DFT results

We ran r²SCAN on Ir6ZnAl5 (Cmmm) and found that its unit-cell volume (Z = 2) is 322.1 Å³.
We ran HSEsol on In3GaAl8Sb12 (P1) and found that its unit-cell volume is 716.2 Å³ and its number of formula units Z is 1.
We ran r²SCAN on Zr4NbTe4 (I4/m) and found that its unit-cell volume (18 atoms) is 447.8 Å³ and its volume per atom is 24.88 Å³.
We ran PBEsol on Y2ZrO3 (I4/mmm) and found that its unit-cell volume is 154.8 Å³ and its number of atoms in the cell is 12.
We ran MACE-MPA-0 (machine-learned potential) on Ta3CN2 (R32) and found that its unit-cell volume (hexagonal axes, 18 atoms) is 200.8 Å³.
When Mo5Mn3 (P4/mmm) is calculated with PET-OMat-S (machine-learned potential), the unit-cell volume is 112.9 Å³ and the number of formula units Z is 1.
We ran SevenNet-0 (machine-learned potential) on Mg4Se3S (P-43m) and found that its unit-cell volume is 208.0 Å³ and its number of formula units Z is 1.
We ran r2SCAN+rVV10 on Ti2Co2SnTe (P-4m2) and found that its unit-cell volume is 99.72 Å³ and its number of formula units Z is 1.
When Ga5P2As2Sb (I-4m2) is calculated with PBE, the unit-cell volume is 477.6 Å³, the number of atoms in the cell is 20 and the volume per atom is 23.88 Å³.
When lead iron tantalate (P4/mmm) is calculated with WC (remark: not the ground state), the unit-cell volume (10 atoms) is 125.6 Å³.
When Cu2ScGaO4 (P-3m1) is calculated with MACE-MPA-0 (machine-learned potential), the unit-cell volume (8 atoms) is 99.36 Å³.
When indium tantalate (F-43m) is calculated with LDA, the unit-cell volume (24 atoms) is 693.8 Å³.